* MnBaTeO6 [P312], temperature: 300, mass of: Ba, mass: 40.0: Boltzmann equation in the hybrid HSE06, with Ba's mass set to 40 (remark: without scattering by spins) b-axis lattice thermal conductivity κ_lat at 300 K with mass substitution on one element (HSE06, phonon BTE) 13.47 W m⁻¹ K⁻¹, HSE06 phonon thermal conductivity in the c direction at 300 K from the Boltzmann transport equation with the mass of one atomic species changed 4.59 W m⁻¹ K⁻¹